First-principles data

formula & functional & work of separation [J/m²] & shortest distance across [Å] & contact potential [eV] \\
\hline
P4$_{2}$/mnm RuO$_{2}$ (110)/Pm-3m TmMg (110) & r2SCAN+rVV10 & 5.82 & 1.99 & 1.66 \\